Calculated properties

Calculations on Rb2USb2S6 in C2/m with r²SCAN+rVV10 yield a distance to the convex hull of 47 meV/atom, an atomization energy per atom of 3.96 eV atom⁻¹ and a crystal density of 4.31 g/cm^3.
Calculations on CaZnSiGeN₄ in I4̄, No. 82 (biaxial ε∥ = -1%, (001) plane) with r²SCAN50 yield a calculated Eg of 6.67 eV.
Calculations on Ti incorporated on the Al sublattice (Ti_Al) in CaAl₂SiO₆ in Cc, No. 9 (4a site at (0.3, 0.4, 0.97)) with r²SCAN with HSE06 band edges (remark: further charges may be stable) yield an E_ZPL (hole capture, initial charge 0) of 5.12 eV, a structural relaxation energy after a defect of charge 0 captures a hole of 1.38 eV, an average vibrational quantum for hole capture by a center of charge 0 of 85 meV, a S (Huang–Rhys, lower bound) for h⁺ capture at q = 0 of 16.2 and a peak emission energy Eem for hole capture at charge 0 (if radiative) of 3.75 eV.
With r²SCAN+U, we obtain for LiFeGeO₄ in Imma, No. 74 an atomic volume of 10.2 Å³ per atom.
Calculations on HfBe5 in P6/mmm with r²SCAN yield a reflectance at 450 nm of 46 %, a reflectance at 550 nm of 50 %, a reflectance at 633 nm of 51 % and a reflectance at 650 nm of 51 %.
Calculations on MnFe₂Sn₃ in Cmmm, No. 65 with r²SCAN yield an atomic volume of 18.7 Å³ per atom.
Calculations on RbSrNbSe₄ in P2₁/m, No. 11 with r²SCAN+rVV10 yield an atomic volume of 32.3 Å³ per atom.
With r²SCAN+U, we obtain for Rb₂WF₇ in Pmn2₁, No. 31 a me* along a of 46 mₑ.
With PBEsol, we obtain for WTi3O8 in Immm (+2.4% biaxial strain in the (001) plane, other dimensions held) (remark: doubtful) an energy relative to the unstrained structure of 21.54 meV/atom and a mean in-plane normal stress in the tension-positive convention of 13.33 GPa.
Calculations on the (10-11) surface of Nb7Rh6 in R-3m (8.9 Å film) with HSE06 yield a WF of 4.20 eV.
With rSCAN, we obtain for KS in Fm-3m (remark: doubtful: it includes the strain energy of another functional's geometry) a relative total energy (P6̄2m phase taken as zero) of 687.2 meV/atom.
Calculations on Ag₃Zn₂Ga₃ in P1̄, No. 2 with r²SCAN yield a hyperbolic bandwidth of 0.00 eV and an average interband ε₂ between 800 and 2500 nm of 44.
With r²SCAN+rVV10, we obtain for amorphous silicon strontium calcium oxynitride (Sr/(Si+Sr+Ca) = 0.33, Ca/(Si+Sr+Ca) = 0.08, N/(N+O) = 0.49) (remark: a learned potential made the glass) a Cahill-Pohl minimum thermal conductivity at 300 K of 1.0 W/(m K), a Cahill-Pohl minimum thermal conductivity at high temperature of 1.2 W/(m K), a longitudinal acoustic (LA) sound velocity vLA of 5.95 km s⁻¹ and a transverse sound velocity vt of 3.20 km s⁻¹.
With r²SCAN, we obtain for Li3Np3RuS8 in R-3m an abs(m_spin) on Np (SOC) of 3.19 μB, an abs(m_spin) on Ru (SOC) of 0.54 μB and a net spin magnetic moment including spin–orbit interaction of 9.63 μB per formula unit.
Calculations on In₂VAsSe₆ in P2/c, No. 13 with r²SCAN+rVV10 (remark: the magnetic order is undecided) yield a net magnetic moment μ of 0.27 μ_B/atom.
Calculations on a (100) slab of Cd₂SnAs₄ in Pnma, No. 62 (top layer As, then Cd₂SnAs, from the bulk band edges) with r²SCAN+rVV10 yield a surface ionization energy of 4.92 eV.
Calculations on CaRhIr₂Ga₄ in R3̄m, No. 166 with r²SCAN yield a colour parameter L* of 79, a color coordinate a* of -4, a b* (CIELAB color) of 8 and a C* (CIELAB color) of 9.
Calculations on RbCaCrCl₆ in P3̄1c, No. 163 with r²SCAN+U+rVV10 yield an electron mass m* in the basal (ab) plane of 23 mₑ and a conduction-band effective mass along c of 44 mₑ.
With r²SCAN, we obtain for BaCu₅As₃ in Cmcm, No. 63 a wavelength of the reflectance dip of 750 nm and a reflectance at the dip minimum of 32 %.
Calculations on Li on Sr's site in Sr2InNbO6 in P21/c with r²SCAN with HSE06 band edges yield a ZPL of the conduction-band-to-defect transition (initial charge state 0) of 4.38 eV, a relaxation energy E_rel (electron capture, initial charge 0) of 1.18 eV, a mean phonon energy ħω for electron capture at q = 0 of 48 meV, a lower-bound estimate of the Huang–Rhys parameter S for electron trapping in charge state 0 of 24.6, a configuration-coordinate crossing-point barrier for electron capture by the 0 charge state of 2.16 eV and a free-to-bound emission peak (radiative electron capture, initial q = 0) of 3.20 eV.
With r²SCAN, we obtain for Sc3SbIn2F14 in Imm2 an energy at which optical absorption first reaches 10 per micrometre of 4.564 eV, a reflectivity at 589 nm of 8.168 %, a n at 589 nm of 1.800, an extinction coefficient at 589 nm of 0.000, a n at 193 nm of 1.567 and an extinction coefficient at 193 nm of 0.726.
With r²SCAN+rVV10, we obtain for Tl₂HfBr₄Cl₂ in C2/m, No. 12 a zz component of the Br electric-field-gradient tensor in its principal axis system of 9.39 ×10²¹ V/m², a Br quadrupolar asymmetry parameter ηQ of 0.51, a Br quadrupolar coupling magnitude of 70.1 MHz, a highest-frequency Br NQR line of 36.5 MHz, a zz component of the Cl electric-field-gradient tensor in its principal axis system of 3.95 ×10²¹ V/m² and a Cl quadrupolar asymmetry parameter ηQ of 0.04.
Calculations on MgMnSe₂ in P4/mmm, No. 123 with r²SCAN yield an effective mass of electrons of 0.38 mₑ.
With r²SCAN, we obtain for LaCo₂Al₉ in P6/mmm, No. 191 an average QTAIM atomic volume of La of 25.2 Å³, an average QTAIM atomic volume of Co of 34.2 Å³ and an average QTAIM atomic volume of Al of 12.3 Å³.
With rVV10, we obtain for C₄F₁₂O₅Sb₂ in C2/c, No. 15 (under 4 GPa pressure) a calculated Eg of 3.56 eV.
Calculations on Hf₆CoBi₂ in P6̄2m, No. 189 with r²SCAN yield an interband contribution to ε2 at 0.5 eV of 37, an interband contribution to ε2 at 0.75 eV of 31, an interband contribution to ε2 at 1 eV of 26, an interband contribution to ε2 at 1.25 eV of 28, an interband contribution to ε2 at 1.5 eV of 27 and an interband contribution to ε2 at 2 eV of 19.
With BLYP, we obtain for tetragonal zircon BiVO4 in I41/amd an isotropic shear modulus of 34.5 GPa, an aggregate Young's modulus of 92.9 GPa, a Poisson's ratio (polycrystalline average) of 0.345, a single-crystal elastic constant C11 of 160 GPa, a single-crystal elastic constant C12 of 36.3 GPa and a single-crystal elastic constant C13 of 76.7 GPa.
Calculations on Cd₂Pb₂As₃P in C2, No. 5 with r²SCAN+rVV10 yield an atomic volume of 28.8 Å³ per atom.
With HSE06, we obtain for NbVO₅ in P4/n, No. 85 a calculated minimum vertical gap between the valence and conduction bands of 3.42 eV and a calculated band gap with SOC of 3.31 eV.
Calculations on Ba₃Zn₂As₄ in C2/m, No. 12 with r²SCAN+rVV10 yield a formation energy per atom of -1.06 eV atom⁻¹.
With r²SCAN, we obtain for Na₂LiCe₃S₆ in C2/m, No. 12 an effective hole mass parallel to b of 20 mₑ and an effective mass of holes in the a direction of 20 mₑ.
With r²SCAN+rVV10, we obtain for C3H6N10O in P21/c a zz component of the O electric-field-gradient tensor in its principal axis system of -19.4 ×10²¹ V/m², an O quadrupolar asymmetry parameter ηQ of 0.74, an O quadrupolar coupling magnitude of 12.0 MHz and a highest-frequency O NQR line of 3.32 MHz.